Computed values

| Compound | Symmetry | Case | Theory | Remark | Result |
|---|---|---|---|---|---|
| monoclinic SrCuSbOSe2 | P21/m, No. 11 | Li incorporated on the Sr sublattice (LiSr), in the growth regime where the defect forms most readily | r²SCAN with HSE06 band edges | - | defect formation energy of the 0 charge state for EF at the valence band edge 1.08 eV; defect formation energy of the -1 charge state for EF at the valence band edge 1.14 eV |
| tetragonal Tl2SBr2Cl4 | I4/mmm, No. 139 | - | LC-ωPBE | - | compression modulus 15 GPa |
| orthorhombic CaRhB4 | Cmmm, No. 65 | - | r2SCAN meta-GGA | - | bare plasma frequency ωpl 2.90 eV; √⟨v_F²⟩ 5.15 ×10⁵ m/s; ρ·λ 31.5 ×10⁻¹⁶ Ω m²; minimum plasma energy ħω_p 2.69 eV; maximum plasma frequency 3.18 eV; resistivity–mean free path product along the best axis 26.8 ×10⁻¹⁶ Ω m² |
| tetragonal CaAg6Sn2 | P4/mmm, No. 123 | - | r2SCAN meta-GGA | - | elastic modulus c11 108 GPa; elastic modulus c12 28.4 GPa; elastic modulus c13 67.8 GPa; elastic modulus c33 101 GPa; elastic modulus c44 21.3 GPa; elastic modulus c66 5.4 GPa |
| triclinic CuH10As4O16 | P-1, No. 2 | - | r²SCAN+rVV10 | - | conduction-band density-of-states effective mass 12 m₀; conduction-band effective DOS at room temperature 1.1e+21 cm⁻³; energy difference from the first conduction band to the next with the same spin 1.51 eV; hole DOS effective mass 18 m₀; valence-band effective DOS at room temperature 1.9e+21 cm⁻³; energy offset ΔE to the next same-spin valence band 0.15 eV |
| TlUBr6 | Cc | - | r²SCAN+rVV10 | - | 4p-projected electron count per Br site in the occupied bands 5.2; bromine 4p band centre (filled states only, valence band top at zero) -1.71 eV |
| orthorhombic HoMnSi | Pnma, No. 62 | - | r2SCAN meta-GGA | - | average net Bader charge per Ho atom 1.46 e; average net Bader charge per Mn atom 0.15 e; average net Bader charge per Si atom -1.61 e |
| tetragonal AuI(001) covered by rhombohedral Sb(0001) | - | - | r²SCAN+rVV10 with HSE06 band edges | this method failed a lab check: a barrier's change between two metals on one substrate | electron injection barrier 0.97 eV; hole injection barrier 1.13 eV |
| tetragonal BeWO4 | I-4, No. 82 | - | r²SCAN+rVV10 | - | self-trapping energy of the hole polaron 0.46 eV; single-particle level of the hole polaron measured from the VBM 1.21 eV |
| KTlS2 | I4/mcm | - | GGA-PBEsol | - | average electronic part of the relative permittivity 6.241; directionally averaged long-wavelength refractive index 2.498 |
| hexagonal ordered LaNiGe0.5Si0.5 | P-6m2, No. 187 | - | r2SCAN meta-GGA | - | 4s-projected electron count per Ge site in the occupied bands 1.4; centroid of the occupied Ge 4s PDOS (EF = 0) -8.50 eV; 4p-projected electron count per Ge site in the occupied bands 3.1; centroid of the occupied Ge 4p PDOS (EF = 0) -2.35 eV; 3p-projected electron count per Si site in the occupied bands 3.1; centroid of the occupied Si 3p PDOS (EF = 0) -2.29 eV |
| amorphous Ge49Sb7Se22Te22 | - | - | r²SCAN+rVV10 | a learned potential made the glass; this method failed its lab check; its conductivities tend to be low | thermal conductivity (Allen-Feldman, 100 K) 0.163 W/(m K); thermal conductivity (Allen-Feldman, 150 K) 0.172 W/(m K); thermal conductivity (Allen-Feldman, 200 K) 0.176 W/(m K); thermal conductivity (Allen-Feldman, 250 K) 0.178 W/(m K); thermal conductivity (Allen-Feldman, 400 K) 0.180 W/(m K); thermal conductivity (Allen-Feldman, 500 K) 0.181 W/(m K) |
| tetragonal SrZrO3 | - | electrons in the conduction band | r²SCAN+SOC | - | S at carrier concentration 1e+18 cm⁻³ and T = 600 K -649 μV K⁻¹; S at carrier concentration 1e+19 cm⁻³ and T = 600 K -452 μV K⁻¹; S at carrier concentration 1e+20 cm⁻³ and T = 600 K -260 μV K⁻¹; S at carrier concentration 1e+21 cm⁻³ and T = 600 K -104 μV K⁻¹ |
| α-quartz SiO2 | P3221, No. 154 | C-C pair (CO–CO) | r2SCAN meta-GGA | C_O–C_O(-4) may not be converged | association energy (positive if bound) for C(O)^{2-} + C(O)^{2-} -> (C(O)–C(O))^{4-} -2.27 eV |
| tetragonal Cd5OS4 | I-4m2, No. 119 | S-on-Cd antisite (SCd), 4e site at (0, 0, 0.22), most favorable growth conditions for the defect | r²SCAN with HSE06 band edges | further charges may be stable | defect formation energy of the +2 charge state for EF at the valence band edge 1.25 eV |
| MgCd2As2 | I41/acd | - | r²SCAN+rVV10 | - | net spin moment 0.00 Bohr magnetons per atom |